Calculated properties

r2SCAN+rVV10 predicts that orthorhombic barium indium antimonide Ba₃InSb₃ (Pnma) has a unit cell volume of 1091 Å³ and a number of formula units Z of 4. r2SCAN meta-GGA gives orthorhombic calcium iridium boride CaIrB (Cmce) a unit cell volume (Z = 8) of 431.0 Å³. MS2 predicts that cubic cesium chloride CsCl (Pm3̄m) has a unit cell volume of 70.82 Å³ and a number of formula units Z of 1. GGA-PBEsol gives tetragonal Ti-W-Mo-Re compound Ti₂W₃Mo₅Re₄ (P4/mmm) a unit cell volume of 211.8 Å³ and a number of formula units Z of 1. MACE-MPA-0 (machine-learned potential) gives tetragonal Sc-Al-Cu compound Sc₂AlCu (P4/mmm) a unit cell volume of 72.80 Å³ and a number of atoms in the cell of 4. PET-OMat-S (machine-learned potential) gives L12 FeNi₃ (Pm3̄m) a unit cell volume (Z = 1) of 44.03 Å³. GGA-PBE gives tetragonal GeO₂ a unit cell volume of 58.55 Å³ and a number of formula units Z of 2. r2SCAN+SOC predicts that orthorhombic La-Au-Pb compound La₄Au₃Pb (Pmm2) has a unit cell volume (8 atoms) of 233.5 Å³ and a volume per atom of 29.19 Å³. HSE06 hybrid DFT gives CsPN2 (Fd-3m) a unit cell volume (Z = 8) of 435.7 Å³ and a volume per atom of 13.61 Å³. r2SCAN+rVV10 gives FeGa2Al6 (P-62m) a unit cell volume of 138.0 Å³ and a number of formula units Z of 1. DFT-LDA gives monoclinic BaBrS (C2/m) a unit cell volume (Z = 4) of 356.6 Å³. HSE06 hybrid DFT gives orthorhombic tungsten indium gallium oxide W₂InGaO₈ (Imm2) a unit cell volume of 270.1 Å³ and a number of formula units Z of 2. r2SCAN meta-GGA gives monoclinic Au-Pd-In compound Au₂Pd₂In (C2/m) a unit cell volume (Z = 2) of 168.9 Å³. r2SCAN meta-GGA predicts that tetragonal Zr-W-Mo compound ZrWMo (I4mm) has a unit cell volume of 105.9 Å³ and a number of formula units Z of 2. GGA-PBEsol predicts that cubic GeHfO₆Sr₂ (Fm3̄m) has a unit cell volume of 489.0 Å³ and a number of atoms in the cell of 40. r2SCAN meta-GGA predicts that YRhGe (P-62m) has a unit cell volume (9 atoms) of 166.6 Å³.